Computed values

* NpPa2AcO8 [#119]: r2SCAN meta-GGA valence-band separation Ev1 − Ev2 within the VBM spin channel 0.06 eV
* InSbS4 [#10], ε = -1.5% along [010], all other strain components zero: optPBE-vdW lowest optical-branch frequency at the BZ center (negative for an imaginary mode) 66.66 cm⁻¹
* Sn2Mg6La [#123]: r2SCAN meta-GGA bulk modulus B0 48 GPa
* K3Nb(O2)4 [I-42m]: HSE06 hybrid DFT electronic part of the relative permittivity (εel) 2.57, optical index n 1.60, birefringence δ 0.010, reflectance in the transparent region below the gap 0.054, electronic contribution to the polarizability 14.8 Å³ per formula unit